DFT results

[r2SCAN+rVV10] orthorhombic NaAs4O6Br in Pnma: formation energy per atom = -1.40 eV atom⁻¹